{"compound": "NaEuCu2F8", "space_group": "I422, #97", "method": "r²SCAN", "density of states effective mass for electrons [mₑ]": 13, "effective density of states in the conduction band at 300 K [cm⁻³]": 1.2e+21, "energy offset of the next same-spin conduction band [eV]": 4.71, "absolute energy difference between the majority- and minority-spin conduction band edges [eV]": 1.52, "valence-band hole effective mass [mₑ]": 24, "valence-band density-of-states effective mass [mₑ]": 9.4}
{"compound": "Zr3Fe3CuGe2", "space_group": "P-62m, #189", "method": "r²SCAN", "Ge 4s orbital occupancy per atom": 1.4, "barycentre of the filled part of the Ge 4s band referenced to the Fermi energy [eV]": -9.25, "Ge 4p orbital occupancy per atom": 3.3, "barycentre of the filled part of the Ge 4p band referenced to the Fermi energy [eV]": -3.08}
{"compound": "CaMg2Sb2", "space_group": "P-3m1, #164", "system": "hole carriers", "method": "r2SCAN+SOC", "remark": "The undoped crystal's own electrons and holes change the coefficient by 10 μV/K or more up to 10¹⁸ per cm³ at 900 K, and the second set's often at heavier doping and lower temperature too. Those values hang on the gap, and on giving electrons and holes the same relaxation time. r2SCAN usually makes a gap too narrow. HSE06 gives these bands a gap of 1.14 eV", "thermopower at 900 K for a doping level of 1e+18 cm⁻³ [μV K⁻¹]": 523, "thermopower at 900 K for a doping level of 1e+19 cm⁻³ [μV K⁻¹]": 364, "thermopower at 900 K for a doping level of 1e+20 cm⁻³ [μV K⁻¹]": 190, "thermopower at 900 K for a doping level of 1e+21 cm⁻³ [μV K⁻¹]": 73}
{"compound": "Ba2AgAuSb2", "space_group": "Pc, #7", "method": "r²SCAN", "BaAgSb–BaAuSb mixing energy (I41md endmembers as reference) [meV/atom]": 2.094}
{"compound": "Hf2NiRu", "space_group": "P4/mmm, #123", "method": "r²SCAN", "imaginary part of the interband dielectric function at 0.5 eV": 86, "imaginary part of the interband dielectric function at 0.75 eV": 45, "imaginary part of the interband dielectric function at 1 eV": 26, "imaginary part of the interband dielectric function at 1.25 eV": 21, "imaginary part of the interband dielectric function at 1.5 eV": 20, "imaginary part of the interband dielectric function at 2 eV": 16}
{"compound": "C9H6CoN8O2", "space_group": "C2, #5", "method": "HSE", "calculated Eg^dir [eV]": 3.35}
{"compound": "NbTeSe4", "space_group": "C2/c", "method": "r2SCAN+rVV10", "barycentre of the filled part of the Se 4p band referenced to the Fermi energy [eV]": -3.02}
{"compound": "Sr2ZnAsN", "space_group": "P21/m, #11", "method": "r2SCAN+rVV10", "ρ_calc [g/cm³]": 4.91, "energy relative to competing phases [meV/atom]": -59, "crystal binding energy relative to isolated atoms [eV/atom]": 3.71}